{"formula": "I-42d MgGeAs2(001) on P4/nmm BaZrN2(001)", "xc": "r2SCAN+rVV10 with HSE06 band edges", "VBO (MgGeAs2 − BaZrN2) [eV]": 1.34, "CBO (MgGeAs2 − BaZrN2) [eV]": 0.87}
{"formula": "P63mc CdSe(11-20)/Pnma SrH2(100) junction", "xc": "r2SCAN+rVV10 with HSE06 band edges", "VBO (CdSe − SrH2) [eV]": 0.283, "CBO (CdSe − SrH2) [eV]": -2.47}
{"formula": "Pa-3 SrN2O6(110) on Pnma Sb2S3(100)", "xc": "r2SCAN+rVV10 with HSE06 band edges", "VBO (SrN2O6 − Sb2S3) [eV]": -2.75, "CBO (SrN2O6 − Sb2S3) [eV]": 1.24}
{"formula": "F-43m AlAs(110)/P-43m Cu3VSe4(110) junction", "xc": "r2SCAN+rVV10 with HSE06 band edges", "VBO (AlAs − Cu3VSe4) [eV]": -0.10, "CBO (AlAs − Cu3VSe4) [eV]": 0.18}